First-principles data

SrAu5In in I-4m2
functional: r2SCAN
bare plasma frequency ωpl: 4.54 eV
rms band velocity at the Fermi level: 7.78 ×10⁵ m/s
figure of merit ρ0λ: 20.4 ×10⁻¹⁶ Ω m²
lowest free-carrier plasma energy: 4.31 eV
ħω_p (max): 4.66 eV
ρλ product along the best axis: 19.2 ×10⁻¹⁶ Ω m²

HoPdGe in Imm2
functional: r2SCAN
bare plasma frequency ωpl: 3.02 eV
rms band velocity at the Fermi level: 4.24 ×10⁵ m/s
figure of merit ρ0λ: 27.0 ×10⁻¹⁶ Ω m²
lowest free-carrier plasma energy: 2.09 eV
ħω_p (max): 3.94 eV
ρλ product along the best axis: 14.8 ×10⁻¹⁶ Ω m²

Fe12Ge3As2 in R32
functional: r2SCAN
bare plasma frequency ωpl: 2.62 eV
rms band velocity at the Fermi level: 2.36 ×10⁵ m/s
figure of merit ρ0λ: 22.2 ×10⁻¹⁶ Ω m²
lowest free-carrier plasma energy: 2.52 eV
ħω_p (max): 2.66 eV
ρλ product along the best axis: 21.8 ×10⁻¹⁶ Ω m²

ScHfRuAl in P4mm
functional: r2SCAN
bare plasma frequency ωpl: 2.29 eV
rms band velocity at the Fermi level: 3.22 ×10⁵ m/s
figure of merit ρ0λ: 36.0 ×10⁻¹⁶ Ω m²
lowest free-carrier plasma energy: 1.95 eV
ħω_p (max): 2.85 eV
ρλ product along the best axis: 23.2 ×10⁻¹⁶ Ω m²

Y6Mg23Pt in Fm-3m
functional: r2SCAN
bare plasma frequency ωpl: 2.29 eV
rms band velocity at the Fermi level: 2.42 ×10⁵ m/s
figure of merit ρ0λ: 25.2 ×10⁻¹⁶ Ω m²

HfTiSi2 in Pmn21
functional: r2SCAN
bare plasma frequency ωpl: 2.51 eV
rms band velocity at the Fermi level: 4.16 ×10⁵ m/s
figure of merit ρ0λ: 33.4 ×10⁻¹⁶ Ω m²
lowest free-carrier plasma energy: 2.49 eV
ħω_p (max): 2.55 eV
ρλ product along the best axis: 31.3 ×10⁻¹⁶ Ω m²

Ta7Mo in Pmmm
functional: r2SCAN
bare plasma frequency ωpl: 6.48 eV
rms band velocity at the Fermi level: 5.28 ×10⁵ m/s
figure of merit ρ0λ: 6.61 ×10⁻¹⁶ Ω m²
lowest free-carrier plasma energy: 5.19 eV
ħω_p (max): 7.98 eV
ρλ product along the best axis: 4.32 ×10⁻¹⁶ Ω m²

MnAu3 in Pmmn
functional: r2SCAN
bare plasma frequency ωpl: 6.88 eV
rms band velocity at the Fermi level: 9.15 ×10⁵ m/s
figure of merit ρ0λ: 10.5 ×10⁻¹⁶ Ω m²
lowest free-carrier plasma energy: 6.54 eV
ħω_p (max): 7.45 eV
ρλ product along the best axis: 9.25 ×10⁻¹⁶ Ω m²

Y6Pt2Sn in Immm
functional: r2SCAN
bare plasma frequency ωpl: 1.50 eV
rms band velocity at the Fermi level: 1.83 ×10⁵ m/s
figure of merit ρ0λ: 44.1 ×10⁻¹⁶ Ω m²
lowest free-carrier plasma energy: 1.38 eV
ħω_p (max): 1.61 eV
ρλ product along the best axis: 36.5 ×10⁻¹⁶ Ω m²

YZn9Al2 in I41/amd
functional: r2SCAN
bare plasma frequency ωpl: 3.71 eV
rms band velocity at the Fermi level: 6.06 ×10⁵ m/s
figure of merit ρ0λ: 23.2 ×10⁻¹⁶ Ω m²
lowest free-carrier plasma energy: 3.23 eV
ħω_p (max): 4.52 eV
ρλ product along the best axis: 16.5 ×10⁻¹⁶ Ω m²

Cu12Au3Ga in P4/mmm
functional: r2SCAN
bare plasma frequency ωpl: 7.63 eV
rms band velocity at the Fermi level: 9.96 ×10⁵ m/s
figure of merit ρ0λ: 8.69 ×10⁻¹⁶ Ω m²
lowest free-carrier plasma energy: 7.57 eV
ħω_p (max): 7.66 eV
ρλ product along the best axis: 8.48 ×10⁻¹⁶ Ω m²

Pd5GaTe in P4/mmm
functional: r2SCAN
bare plasma frequency ωpl: 3.43 eV
rms band velocity at the Fermi level: 3.89 ×10⁵ m/s
figure of merit ρ0λ: 18.6 ×10⁻¹⁶ Ω m²
lowest free-carrier plasma energy: 3.42 eV
ħω_p (max): 3.47 eV
ρλ product along the best axis: 17.9 ×10⁻¹⁶ Ω m²

NbBi2 in C2/m
functional: r²SCAN+rVV10
bare plasma frequency ωpl: 1.60 eV
rms band velocity at the Fermi level: 3.67 ×10⁵ m/s
figure of merit ρ0λ: 74.9 ×10⁻¹⁶ Ω m²
lowest free-carrier plasma energy: 1.37 eV
ħω_p (max): 1.74 eV
ρλ product along the best axis: 65.9 ×10⁻¹⁶ Ω m²

AgAu8Ga6 in R-3
functional: r2SCAN
bare plasma frequency ωpl: 6.49 eV
rms band velocity at the Fermi level: 10.5 ×10⁵ m/s
figure of merit ρ0λ: 12.8 ×10⁻¹⁶ Ω m²
lowest free-carrier plasma energy: 6.37 eV
ħω_p (max): 6.56 eV
ρλ product along the best axis: 12.4 ×10⁻¹⁶ Ω m²

Sr3Ir2As4 in C2/m
functional: r2SCAN
bare plasma frequency ωpl: 2.66 eV
rms band velocity at the Fermi level: 4.09 ×10⁵ m/s
figure of merit ρ0λ: 30.1 ×10⁻¹⁶ Ω m²
lowest free-carrier plasma energy: 1.42 eV
ħω_p (max): 3.50 eV
ρλ product along the best axis: 18.2 ×10⁻¹⁶ Ω m²

CrCo2Ni5 in Pbam
functional: r2SCAN
bare plasma frequency ωpl: 4.19 eV
rms band velocity at the Fermi level: 2.57 ×10⁵ m/s
figure of merit ρ0λ: 8.87 ×10⁻¹⁶ Ω m²
lowest free-carrier plasma energy: 3.65 eV
ħω_p (max): 4.85 eV
ρλ product along the best axis: 6.56 ×10⁻¹⁶ Ω m²

CaAg8Bi3 in P3m1
functional: r2SCAN
bare plasma frequency ωpl: 2.99 eV
rms band velocity at the Fermi level: 5.32 ×10⁵ m/s
figure of merit ρ0λ: 30.8 ×10⁻¹⁶ Ω m²
lowest free-carrier plasma energy: 2.59 eV
ħω_p (max): 3.17 eV
ρλ product along the best axis: 27.5 ×10⁻¹⁶ Ω m²

CaInGa2 in P4/mmm
functional: r2SCAN
bare plasma frequency ωpl: 7.68 eV
rms band velocity at the Fermi level: 11.3 ×10⁵ m/s
figure of merit ρ0λ: 9.65 ×10⁻¹⁶ Ω m²
lowest free-carrier plasma energy: 7.54 eV
ħω_p (max): 7.76 eV
ρλ product along the best axis: 9.44 ×10⁻¹⁶ Ω m²

Ba3Cu2Al9 in Immm
functional: r2SCAN
bare plasma frequency ωpl: 2.79 eV
rms band velocity at the Fermi level: 5.05 ×10⁵ m/s
figure of merit ρ0λ: 34.4 ×10⁻¹⁶ Ω m²
lowest free-carrier plasma energy: 2.31 eV
ħω_p (max): 3.22 eV
ρλ product along the best axis: 27.6 ×10⁻¹⁶ Ω m²

Mg8IrSn2 in Immm
functional: r2SCAN
bare plasma frequency ωpl: 3.82 eV
rms band velocity at the Fermi level: 6.48 ×10⁵ m/s
figure of merit ρ0λ: 23.5 ×10⁻¹⁶ Ω m²
lowest free-carrier plasma energy: 3.49 eV
ħω_p (max): 4.22 eV
ρλ product along the best axis: 20.2 ×10⁻¹⁶ Ω m²

Hf3Al7 in C2/m
functional: r2SCAN
bare plasma frequency ωpl: 4.21 eV
rms band velocity at the Fermi level: 5.64 ×10⁵ m/s
figure of merit ρ0λ: 16.7 ×10⁻¹⁶ Ω m²
lowest free-carrier plasma energy: 4.14 eV
ħω_p (max): 4.32 eV
ρλ product along the best axis: 16.2 ×10⁻¹⁶ Ω m²

TaWMo in Fmm2
functional: r2SCAN
bare plasma frequency ωpl: 7.11 eV
rms band velocity at the Fermi level: 8.31 ×10⁵ m/s
figure of merit ρ0λ: 8.66 ×10⁻¹⁶ Ω m²
lowest free-carrier plasma energy: 6.71 eV
ħω_p (max): 7.40 eV
ρλ product along the best axis: 8.08 ×10⁻¹⁶ Ω m²

Y2SnS in R3m
functional: r2SCAN
bare plasma frequency ωpl: 4.06 eV
rms band velocity at the Fermi level: 5.36 ×10⁵ m/s
figure of merit ρ0λ: 16.7 ×10⁻¹⁶ Ω m²
lowest free-carrier plasma energy: 3.09 eV
ħω_p (max): 4.46 eV
ρλ product along the best axis: 14.3 ×10⁻¹⁶ Ω m²

Sc2Pt4AlSn in Amm2
functional: r2SCAN
bare plasma frequency ωpl: 3.32 eV
rms band velocity at the Fermi level: 4.81 ×10⁵ m/s
figure of merit ρ0λ: 23.9 ×10⁻¹⁶ Ω m²
lowest free-carrier plasma energy: 2.48 eV
ħω_p (max): 4.55 eV
ρλ product along the best axis: 13.8 ×10⁻¹⁶ Ω m²